When AlGaMgSe4 (space group I-4) is calculated with PET-MAD-S 1.6+D3(BJ) (machine-learned potential), the volume of the conventional unit cell is 349.9 Å³, the number of atoms in the cell is 14 and the volume per atom is 25.00 Å³.
When monoclinic WNb12O33 is calculated with r²SCAN, the unit cell volume (92 atoms) is 1277 Å³.
We ran GGA-PBE on GeHf5N8 (space group Pm) and found that its unit cell volume is 218.4 Å³ and its number of atoms in the cell is 14.
We ran r2SCAN+D4 on orthorhombic germanium(II) sulfide and found that its unit cell volume (Z = 4) is 170.1 Å³.
We ran r²SCAN on TlCo2As2 (space group I4/mmm) and found that its volume of the conventional unit cell (10 atoms) is 191.4 Å³ and its volume per atom is 19.14 Å³.
When magnesium difluoride (space group Cmce) is calculated with r²SCAN, the unit-cell volume (Z = 4) is 145.6 Å³.
We ran PBE+D3(BJ) on PdPb2 (space group I4/mmm) and found that its volume of the conventional unit cell (Z = 2) is 141.7 Å³.
When VHfP2 (space group Imm2) is calculated with rVV10, the cell volume (8 atoms) is 129.4 Å³ and the volume per atom is 16.17 Å³.
When Cu3Bi2Cs3S6 (space group C2/m) is calculated with r2SCANh, the unit-cell volume (Z = 2) is 788.8 Å³.
We ran r2SCAN+D3(BJ)-ATM on MgNaKSiS4 (space group I222) and found that its unit cell volume (16 atoms) is 343.4 Å³ and its volume per atom is 21.47 Å³.
When NbHf2Co2N5 (space group P2/m) is calculated with r²SCAN, the unit cell volume (Z = 2) is 216.2 Å³ and the volume per atom is 10.81 Å³.
When GeSc2S2Te2 (space group I-4m2) is calculated with GGA-PBE, the unit-cell volume (Z = 2) is 347.4 Å³.
When Mg3NF3 (space group Pm-3m) is calculated with GGA-PBE, the unit cell volume (7 atoms) is 77.42 Å³.
When Ti2Si5C7 (space group R3m) is calculated with r²SCAN, the cell volume V (hexagonal axes) is 466.7 Å³ and the number of formula units Z is 3.
We ran r2SCAN+rVV10 on HfBa2Se4 (space group Cmce) and found that its cell volume V is 861.8 Å³, its number of atoms in the cell is 28 and its volume per atom is 30.78 Å³.
When MgInCu4 (space group F-43m) is calculated with HISS, the unit cell volume is 351.4 Å³, the number of atoms in the cell is 24 and the volume per atom is 14.64 Å³.